DFT results

orthorhombic yttrium hafnium oxide (Y$_2$HfO$_5$) (space group Cmcm), holes in the valence band
functional: r²SCAN with spin–orbit coupling
900 K Seebeck coefficient when doped to 1e+18 carriers per cubic centimeter: 795 μV K⁻¹
900 K Seebeck coefficient when doped to 1e+19 carriers per cubic centimeter: 597 μV K⁻¹
900 K Seebeck coefficient when doped to 1e+20 carriers per cubic centimeter: 399 μV K⁻¹
900 K Seebeck coefficient when doped to 1e+21 carriers per cubic centimeter: 205 μV K⁻¹

orthorhombic strontium rhodium tantalum oxide (Sr$_4$RhTaO$_8$) (space group Cmmm), n-type carriers
functional: r²SCAN with spin–orbit coupling
900 K Seebeck coefficient when doped to 1e+18 carriers per cubic centimeter: -616 μV K⁻¹
900 K Seebeck coefficient when doped to 1e+19 carriers per cubic centimeter: -418 μV K⁻¹
900 K Seebeck coefficient when doped to 1e+20 carriers per cubic centimeter: -223 μV K⁻¹
900 K Seebeck coefficient when doped to 1e+21 carriers per cubic centimeter: -91 μV K⁻¹

orthorhombic ScGeSe$_3$ (space group Cmc2$_1$), holes in the valence band
functional: r²SCAN with spin–orbit coupling
remark: The undoped crystal's own electrons and holes change the coefficient by 10 μV/K or more up to 10²¹ per cm³ at 300 K, up to 10²¹ at 600 K and up to 10²¹ at 900 K, and the second set's often at heavier doping and lower temperature too. Those values, of which some even have their sign reversed, hang on the overlap, and on giving electrons and holes the same relaxation time. r2SCAN can close a real gap. HSE06 gives these bands no gap
900 K Seebeck coefficient when doped to 1e+18 carriers per cubic centimeter: -1 μV K⁻¹
900 K Seebeck coefficient when doped to 1e+19 carriers per cubic centimeter: -1 μV K⁻¹
900 K Seebeck coefficient when doped to 1e+20 carriers per cubic centimeter: -1 μV K⁻¹
900 K Seebeck coefficient when doped to 1e+21 carriers per cubic centimeter: -4 μV K⁻¹

monoclinic PON (phosphoryl nitride) (space group Cc), holes in the valence band
functional: r²SCAN with spin–orbit coupling
900 K Seebeck coefficient when doped to 1e+18 carriers per cubic centimeter: 764 μV K⁻¹
900 K Seebeck coefficient when doped to 1e+19 carriers per cubic centimeter: 566 μV K⁻¹
900 K Seebeck coefficient when doped to 1e+20 carriers per cubic centimeter: 370 μV K⁻¹
900 K Seebeck coefficient when doped to 1e+21 carriers per cubic centimeter: 190 μV K⁻¹

cubic Bi$_2$(CO$_3$)$_3$ (dibismuth tricarbonate) (space group I2$_1$3), holes in the valence band
functional: HSE06 with spin–orbit coupling
900 K Seebeck coefficient when doped to 1e+18 carriers per cubic centimeter: 757 μV K⁻¹
900 K Seebeck coefficient when doped to 1e+19 carriers per cubic centimeter: 558 μV K⁻¹
900 K Seebeck coefficient when doped to 1e+20 carriers per cubic centimeter: 361 μV K⁻¹
900 K Seebeck coefficient when doped to 1e+21 carriers per cubic centimeter: 170 μV K⁻¹

monoclinic Te$_2$O$_5$ (tellurium pentoxide) (space group P2$_1$), holes in the valence band
functional: r²SCAN with spin–orbit coupling
900 K Seebeck coefficient when doped to 1e+18 carriers per cubic centimeter: 791 μV K⁻¹
900 K Seebeck coefficient when doped to 1e+19 carriers per cubic centimeter: 592 μV K⁻¹
900 K Seebeck coefficient when doped to 1e+20 carriers per cubic centimeter: 394 μV K⁻¹
900 K Seebeck coefficient when doped to 1e+21 carriers per cubic centimeter: 196 μV K⁻¹

CuCd2InS4 (space group I-42m), electrons
functional: r²SCAN with spin–orbit coupling
remark: The undoped crystal's own electrons and holes change the coefficient by 10 μV/K or more up to 10¹⁸ per cm³ at 900 K, and the second set's often at heavier doping and lower temperature too. Those values hang on the gap, and on giving electrons and holes the same relaxation time. r2SCAN usually makes a gap too narrow. HSE06 gives these bands a gap of 1.47 eV
900 K Seebeck coefficient when doped to 1e+18 carriers per cubic centimeter: -279 μV K⁻¹
900 K Seebeck coefficient when doped to 1e+19 carriers per cubic centimeter: -194 μV K⁻¹
900 K Seebeck coefficient when doped to 1e+20 carriers per cubic centimeter: -75 μV K⁻¹

cubic perovskite CsYbF$_3$ (space group Pm$\bar{3}$m), holes in the valence band
functional: HSE06 with spin–orbit coupling
remark: The holes are so heavy that they may hop rather than move in bands, which the calculation assumes
900 K Seebeck coefficient when doped to 1e+18 carriers per cubic centimeter: -599 μV K⁻¹
900 K Seebeck coefficient when doped to 1e+20 carriers per cubic centimeter: 530 μV K⁻¹
900 K Seebeck coefficient when doped to 1e+21 carriers per cubic centimeter: 335 μV K⁻¹

orthorhombic YAlGeO$_5$ (space group Pbam), n-type carriers
functional: r²SCAN with spin–orbit coupling
900 K Seebeck coefficient when doped to 1e+18 carriers per cubic centimeter: -552 μV K⁻¹
900 K Seebeck coefficient when doped to 1e+19 carriers per cubic centimeter: -356 μV K⁻¹
900 K Seebeck coefficient when doped to 1e+20 carriers per cubic centimeter: -173 μV K⁻¹
900 K Seebeck coefficient when doped to 1e+21 carriers per cubic centimeter: -63 μV K⁻¹

monoclinic lanthanum bismuth oxide (La$_3$BiO$_3$) (space group C2/m), holes in the valence band
functional: HSE06 with spin–orbit coupling
900 K Seebeck coefficient when doped to 1e+18 carriers per cubic centimeter: 520 μV K⁻¹
900 K Seebeck coefficient when doped to 1e+19 carriers per cubic centimeter: 449 μV K⁻¹
900 K Seebeck coefficient when doped to 1e+20 carriers per cubic centimeter: 259 μV K⁻¹
900 K Seebeck coefficient when doped to 1e+21 carriers per cubic centimeter: 76 μV K⁻¹